r2SCAN+rVV10 predicts that monoclinic BaGaAs2 (C2/c) has an avg. Bader charge (Ba) of 1.32 e, an avg. Bader charge (Ga) of 0.64 e and an avg. Bader charge (As) of -0.98 e.
r²SCAN gives rhombohedral AcRhH6 (R-3m) an avg. Bader charge (Ac) of 2.16 e, an avg. Bader charge (Rh) of 0.07 e and an avg. Bader charge (H) of -0.37 e.
r²SCAN gives monoclinic Au2InAl (P21/m) an avg. Bader charge (Au) of -1.30 e, an avg. Bader charge (In) of 0.74 e and an avg. Bader charge (Al) of 1.86 e.
r2SCAN+rVV10 gives monoclinic Tl3AcPu2Se6 (C2/m) an avg. Bader charge (Tl) of 0.55 e, an avg. Bader charge (Ac) of 1.98 e, an avg. Bader charge (Pu) of 1.72 e and an avg. Bader charge (Se) of -1.18 e.
r²SCAN gives orthorhombic Ti3Rh2Si3 (Cmcm) an avg. Bader charge (Ti) of 1.39 e, an avg. Bader charge (Rh) of -1.47 e and an avg. Bader charge (Si) of -0.42 e.
r²SCAN predicts that Ca2NiPd4As3 (P-4m2) has an avg. Bader charge (Ca) of 1.45 e, an avg. Bader charge (Ni) of 0.07 e, an avg. Bader charge (Pd) of -0.46 e and an avg. Bader charge (As) of -0.38 e.
r²SCAN predicts that tetragonal MgFeIr4Ga2 (P4/mmm) has an avg. Bader charge (Mg) of 1.63 e, an avg. Bader charge (Fe) of 0.89 e, an avg. Bader charge (Ir) of -1.03 e and an avg. Bader charge (Ga) of 0.80 e.
r²SCAN predicts that tetragonal KAc4F13 (I-4) has an avg. Bader charge (K) of 0.90 e, an avg. Bader charge (Ac) of 2.50 e and an avg. Bader charge (F) of -0.84 e.
r²SCAN gives hexagonal Al3BC3 (P63/mmc) an avg. Bader charge (Al) of 2.40 e, an avg. Bader charge (B) of 1.95 e and an avg. Bader charge (C) of -3.04 e.
r2SCAN+rVV10 gives monoclinic C7H5O2Cl (P21) an avg. Bader charge (C) of 0.23 e, an avg. Bader charge (H) of 0.21 e, an avg. Bader charge (O) of -1.20 e and an avg. Bader charge (Cl) of -0.26 e.
r²SCAN gives monoclinic CaIn4 (C2/m) an avg. Bader charge (Ca) of 1.38 e and an avg. Bader charge (In) of -0.34 e.
r²SCAN predicts that trigonal AgGa7Al3 (P3m1) has an avg. Bader charge (Ag) of -0.67 e, an avg. Bader charge (Ga) of -0.34 e and an avg. Bader charge (Al) of 1.02 e.
r²SCAN predicts that tetragonal Sr2MgZn3Ge4 (P-4m2) has an avg. Bader charge (Sr) of 1.39 e, an avg. Bader charge (Mg) of 1.55 e, an avg. Bader charge (Zn) of 0.01 e and an avg. Bader charge (Ge) of -1.09 e.
r²SCAN gives rhombohedral GaSn2 (R-3m) an avg. Bader charge (Ga) of -0.04 e and an avg. Bader charge (Sn) of 0.02 e.
r²SCAN gives trigonal LiAgSiF6 (P-31c) an avg. Bader charge (Li) of 0.92 e, an avg. Bader charge (Ag) of 0.86 e, an avg. Bader charge (Si) of 3.41 e and an avg. Bader charge (F) of -0.86 e.
r²SCAN gives tetragonal CaSnO3 (I4/mcm) an avg. Bader charge (Ca) of 1.63 e, an avg. Bader charge (Sn) of 2.61 e and an avg. Bader charge (O) of -1.41 e.
r²SCAN gives rhombohedral SmCoH6 (R-3m) an avg. Bader charge (Sm) of 2.03 e, an avg. Bader charge (Co) of 0.31 e and an avg. Bader charge (H) of -0.39 e.
r²SCAN predicts that orthorhombic CaPd2Bi (Pmmn) has an avg. Bader charge (Ca) of 1.41 e, an avg. Bader charge (Pd) of -0.64 e and an avg. Bader charge (Bi) of -0.13 e.
r²SCAN gives tetragonal SrCa8 (I4/mmm) an avg. Bader charge (Sr) of 0.86 e.
r²SCAN gives La3Co2Ni4 (C2/m) an avg. Bader charge (La) of 1.42 e, an avg. Bader charge (Co) of -0.56 e and an avg. Bader charge (Ni) of -0.78 e.
r²SCAN gives LaMnAl4 (Pmma) an avg. Bader charge (La) of 1.21 e, an avg. Bader charge (Mn) of -2.58 e and an avg. Bader charge (Al) of 0.34 e.
r²SCAN gives monoclinic La6Ir2PtN (P21/c) an avg. Bader charge (La) of 1.31 e, an avg. Bader charge (Ir) of -2.18 e, an avg. Bader charge (Pt) of -1.71 e and an avg. Bader charge (N) of -1.81 e.
r²SCAN gives tetragonal CaMnRuAs2 (I-4m2) an avg. Bader charge (Ca) of 1.44 e, an avg. Bader charge (Mn) of 0.74 e, an avg. Bader charge (Ru) of -0.38 e and an avg. Bader charge (As) of -0.90 e.
r²SCAN predicts that tetragonal ZrTiZn2 (P4/mmm) has an avg. Bader charge (Zr) of 1.06 e, an avg. Bader charge (Ti) of 1.10 e and an avg. Bader charge (Zn) of -1.08 e.
r2SCAN+rVV10 gives orthorhombic BaZnSe2 (Pmc21) an avg. Bader charge (Ba) of 1.45 e, an avg. Bader charge (Zn) of 0.77 e and an avg. Bader charge (Se) of -1.11 e.
r²SCAN gives orthorhombic CrRh2Ir (Ama2) an avg. Bader charge (Cr) of 1.06 e, an avg. Bader charge (Rh) of -0.27 e and an avg. Bader charge (Ir) of -0.52 e.
r2SCAN+U gives Ag6CuF12 (P-1) an avg. Bader charge (Ag) of 1.12 e, an avg. Bader charge (Cu) of 1.49 e and an avg. Bader charge (F) of -0.69 e.
r²SCAN gives La2AgGaS5 (Cmc21) an avg. Bader charge (Ag) of 0.44 e, an avg. Bader charge (La) of 1.93 e, an avg. Bader charge (Ga) of 1.30 e and an avg. Bader charge (S) of -1.12 e.
r²SCAN gives BaNi2In3 (Cmcm) an avg. Bader charge (Ba) of 1.13 e, an avg. Bader charge (Ni) of -0.44 e and an avg. Bader charge (In) of -0.08 e.
r²SCAN predicts that Ba8PdAu4 (R-3m) has an avg. Bader charge (Ba) of 0.94 e, an avg. Bader charge (Pd) of -1.63 e and an avg. Bader charge (Au) of -1.47 e.
r2SCAN+rVV10 gives LiAg3TiSe4 (P-43m) an avg. Bader charge (Li) of 0.92 e, an avg. Bader charge (Ag) of 0.24 e, an avg. Bader charge (Ti) of 1.62 e and an avg. Bader charge (Se) of -0.81 e.
r²SCAN gives orthorhombic CrNiRhPt (Pmmm) an avg. Bader charge (Cr) of 1.05 e, an avg. Bader charge (Ni) of 0.15 e, an avg. Bader charge (Rh) of -0.36 e and an avg. Bader charge (Pt) of -0.85 e.